| formula | space group | theory | result |
|---|---|---|---|
| Sc₂Ni₃Si₅ | Ibam | r2SCAN | imaginary part of the interband dielectric function at 0.5 eV 52; imaginary part of the interband dielectric function at 0.75 eV 48; imaginary part of the interband dielectric function at 1 eV 37; imaginary part of the interband dielectric function at 1.25 eV 28; imaginary part of the interband dielectric function at 1.5 eV 24; imaginary part of the interband dielectric function at 2 eV 19 |
| Ag₂SF | Imma | r2SCAN | imaginary part of the interband dielectric function at 3 eV 1.7; imaginary part of the interband dielectric function at 5 eV 5.2 |
| Y₂Ni₂Al | C2/c | r2SCAN | imaginary part of the interband dielectric function at 3 eV 11; imaginary part of the interband dielectric function at 5 eV 5.6 |
| TiAl3C3 | P63/mmc | r2SCAN | imaginary part of the interband dielectric function at 3 eV 4.3; imaginary part of the interband dielectric function at 5 eV 8.9 |
| LaTiRh₂Al | I4̄m2 | r2SCAN | imaginary part of the interband dielectric function at 0.5 eV 65; imaginary part of the interband dielectric function at 0.75 eV 51; imaginary part of the interband dielectric function at 1 eV 30; imaginary part of the interband dielectric function at 1.25 eV 24; imaginary part of the interband dielectric function at 1.5 eV 19; imaginary part of the interband dielectric function at 2 eV 19 |
| CaPtSi | Pnma | r2SCAN | imaginary part of the interband dielectric function at 3 eV 10; imaginary part of the interband dielectric function at 5 eV 5.9 |
| Ca₂NiSi₃ | Fmmm | r2SCAN | imaginary part of the interband dielectric function at 3 eV 11; imaginary part of the interband dielectric function at 5 eV 8.2 |
| SrMgInSn₂ | I4̄m2 | r2SCAN | imaginary part of the interband dielectric function at 0.5 eV 20; imaginary part of the interband dielectric function at 0.75 eV 22; imaginary part of the interband dielectric function at 1 eV 19; imaginary part of the interband dielectric function at 1.25 eV 15; imaginary part of the interband dielectric function at 1.5 eV 20; imaginary part of the interband dielectric function at 2 eV 20 |
| Rh₂PtZn₈ | Immm | r2SCAN | imaginary part of the interband dielectric function at 0.5 eV 75; imaginary part of the interband dielectric function at 0.75 eV 52; imaginary part of the interband dielectric function at 1 eV 32; imaginary part of the interband dielectric function at 1.25 eV 20; imaginary part of the interband dielectric function at 1.5 eV 16; imaginary part of the interband dielectric function at 2 eV 17 |
| Ta₂Ni₄Zn₃ | P3̄m1 | r2SCAN | imaginary part of the interband dielectric function at 0.5 eV 62; imaginary part of the interband dielectric function at 0.75 eV 26; imaginary part of the interband dielectric function at 1 eV 24; imaginary part of the interband dielectric function at 1.25 eV 23; imaginary part of the interband dielectric function at 1.5 eV 19; imaginary part of the interband dielectric function at 2 eV 24 |
| TiPt₆Cu₅ | Cmmm | r2SCAN | imaginary part of the interband dielectric function at 3 eV 17; imaginary part of the interband dielectric function at 5 eV 6.1 |
| Ca₂Pd₃Ag | P6₃/mmc | r2SCAN | imaginary part of the interband dielectric function at 0.5 eV 47; imaginary part of the interband dielectric function at 0.75 eV 50; imaginary part of the interband dielectric function at 1 eV 34; imaginary part of the interband dielectric function at 1.25 eV 24; imaginary part of the interband dielectric function at 1.5 eV 20; imaginary part of the interband dielectric function at 2 eV 14 |
| ScMoNi₆ | Pmm2 | r2SCAN | imaginary part of the interband dielectric function at 0.5 eV 75; imaginary part of the interband dielectric function at 0.75 eV 63; imaginary part of the interband dielectric function at 1 eV 50; imaginary part of the interband dielectric function at 1.25 eV 45; imaginary part of the interband dielectric function at 1.5 eV 40; imaginary part of the interband dielectric function at 2 eV 31 |
| ZrTa₂Nb₃ | P4/mmm | r2SCAN | imaginary part of the interband dielectric function at 3 eV 16; imaginary part of the interband dielectric function at 5 eV 16 |
| BaCuSb | P6̄m2 | r2SCAN+rVV10 | imaginary part of the interband dielectric function at 0.5 eV 0.00; imaginary part of the interband dielectric function at 0.75 eV 0.00; imaginary part of the interband dielectric function at 1 eV 0.04; imaginary part of the interband dielectric function at 1.25 eV 0.34; imaginary part of the interband dielectric function at 1.5 eV 3.1; imaginary part of the interband dielectric function at 2 eV 24 |
| NiRhZn6 | Fmmm | r2SCAN | imaginary part of the interband dielectric function at 3 eV 12; imaginary part of the interband dielectric function at 5 eV 8.9 |
| Sc₆Ni₅Ag | Cmmm | r2SCAN | imaginary part of the interband dielectric function at 0.5 eV 16; imaginary part of the interband dielectric function at 0.75 eV 13; imaginary part of the interband dielectric function at 1 eV 13; imaginary part of the interband dielectric function at 1.25 eV 7.8; imaginary part of the interband dielectric function at 1.5 eV 5.8; imaginary part of the interband dielectric function at 2 eV 6.8 |
| PdGa3 | Cmcm | r2SCAN | imaginary part of the interband dielectric function at 0.5 eV 37; imaginary part of the interband dielectric function at 0.75 eV 44; imaginary part of the interband dielectric function at 1 eV 51; imaginary part of the interband dielectric function at 1.25 eV 49; imaginary part of the interband dielectric function at 1.5 eV 39; imaginary part of the interband dielectric function at 2 eV 32 |
| NiAu₆Zn₅ | Immm | r2SCAN | imaginary part of the interband dielectric function at 0.5 eV 79; imaginary part of the interband dielectric function at 0.75 eV 40; imaginary part of the interband dielectric function at 1 eV 34; imaginary part of the interband dielectric function at 1.25 eV 31; imaginary part of the interband dielectric function at 1.5 eV 24; imaginary part of the interband dielectric function at 2 eV 12 |
| Pd3ScO6 | Cmmm | r2SCAN | imaginary part of the interband dielectric function at 0.5 eV 13; imaginary part of the interband dielectric function at 0.75 eV 3.2; imaginary part of the interband dielectric function at 1 eV 3.8; imaginary part of the interband dielectric function at 1.25 eV 2.2; imaginary part of the interband dielectric function at 1.5 eV 4.0; imaginary part of the interband dielectric function at 2 eV 11 |
| Sr₃Au₃Zn₂ | Cmcm | r2SCAN | imaginary part of the interband dielectric function at 0.5 eV 73; imaginary part of the interband dielectric function at 0.75 eV 46; imaginary part of the interband dielectric function at 1 eV 38; imaginary part of the interband dielectric function at 1.25 eV 28; imaginary part of the interband dielectric function at 1.5 eV 19; imaginary part of the interband dielectric function at 2 eV 14 |
| YScCuGa | F4̄3m | r2SCAN | imaginary part of the interband dielectric function at 0.5 eV 51; imaginary part of the interband dielectric function at 0.75 eV 42; imaginary part of the interband dielectric function at 1 eV 17; imaginary part of the interband dielectric function at 1.25 eV 16; imaginary part of the interband dielectric function at 1.5 eV 21; imaginary part of the interband dielectric function at 2 eV 15 |
| Ni₂Cu | P3̄m1 | r2SCAN | imaginary part of the interband dielectric function at 0.5 eV 66; imaginary part of the interband dielectric function at 0.75 eV 39; imaginary part of the interband dielectric function at 1 eV 26; imaginary part of the interband dielectric function at 1.25 eV 28; imaginary part of the interband dielectric function at 1.5 eV 24; imaginary part of the interband dielectric function at 2 eV 18 |
| Ba₄SrB₃N₆ | Im3̄m | r2SCAN | imaginary part of the interband dielectric function at 3 eV 0.35; imaginary part of the interband dielectric function at 5 eV 1.2 |
| Y₆Se₅ | C2/m | r2SCAN+rVV10 | imaginary part of the interband dielectric function at 3 eV 3.6; imaginary part of the interband dielectric function at 5 eV 4.4 |
| MgZn₄Sn | F4̄3m | r2SCAN | imaginary part of the interband dielectric function at 0.5 eV 195; imaginary part of the interband dielectric function at 0.75 eV 127; imaginary part of the interband dielectric function at 1 eV 93; imaginary part of the interband dielectric function at 1.25 eV 61; imaginary part of the interband dielectric function at 1.5 eV 40; imaginary part of the interband dielectric function at 2 eV 16 |
| La₃NTeSe | P2₁/m | r2SCAN+rVV10 | imaginary part of the interband dielectric function at 0.5 eV 39; imaginary part of the interband dielectric function at 0.75 eV 25; imaginary part of the interband dielectric function at 1 eV 11; imaginary part of the interband dielectric function at 1.25 eV 7.5; imaginary part of the interband dielectric function at 1.5 eV 5.1; imaginary part of the interband dielectric function at 2 eV 2.6 |
| PdPtAuB | R3m | r2SCAN | imaginary part of the interband dielectric function at 0.5 eV 22; imaginary part of the interband dielectric function at 0.75 eV 9.5; imaginary part of the interband dielectric function at 1 eV 24; imaginary part of the interband dielectric function at 1.25 eV 32; imaginary part of the interband dielectric function at 1.5 eV 30; imaginary part of the interband dielectric function at 2 eV 18 |
| Mg3AgZn2 | Cmmm | r2SCAN | imaginary part of the interband dielectric function at 0.5 eV 65; imaginary part of the interband dielectric function at 0.75 eV 49; imaginary part of the interband dielectric function at 1 eV 58; imaginary part of the interband dielectric function at 1.25 eV 55; imaginary part of the interband dielectric function at 1.5 eV 33; imaginary part of the interband dielectric function at 2 eV 13 |
| Ba₅CaMg₆ | Immm | r2SCAN | imaginary part of the interband dielectric function at 0.5 eV 63; imaginary part of the interband dielectric function at 0.75 eV 34; imaginary part of the interband dielectric function at 1 eV 16; imaginary part of the interband dielectric function at 1.25 eV 11; imaginary part of the interband dielectric function at 1.5 eV 10; imaginary part of the interband dielectric function at 2 eV 13 |
| Au₇GaSn₂Sb₂ | I4/mmm | r2SCAN | imaginary part of the interband dielectric function at 3 eV 9.5; imaginary part of the interband dielectric function at 5 eV 4.4 |
| MgRhZn₄ | F4̄3m | r2SCAN | imaginary part of the interband dielectric function at 3 eV 18; imaginary part of the interband dielectric function at 5 eV 9.0 |